Calculated properties

formula	symmetry	functional	remark	result
Ga2MnSiO6	P-6m2, No. 187	PET-OMat-S (machine-learned potential)	-	unit cell volume 110.6 Å³; number of atoms in the cell 10
Mn3N	P6322, No. 182	r2SCAN meta-GGA	doubtful	unit cell volume 93.10 Å³; number of atoms in the cell 8
Mo2Ru5	R-3m	GGA-PBEsol	-	unit cell volume (hexagonal axes, Z = 3) 293.0 Å³
BiCu2In	Pmmn, No. 59	r2SCAN meta-GGA	-	cell volume 158.5 Å³; number of formula units Z 2
Ba3As2P	P-62m, No. 189	GGA-PBEsol	-	cell volume V 405.9 Å³; number of formula units Z 2
BiAl2Ni3	P-6m2, No. 187	SevenNet-0 (machine-learned potential)	-	unit cell volume (6 atoms) 96.62 Å³
InCsSb4	Pnma, No. 62	r2SCAN+rVV10	-	volume of the conventional unit cell 907.0 Å³; number of atoms in the cell 24
Be2Pb2SSe3	P3m1, No. 156	PET-OMAD-S (machine-learned potential)	-	unit cell volume (8 atoms) 193.5 Å³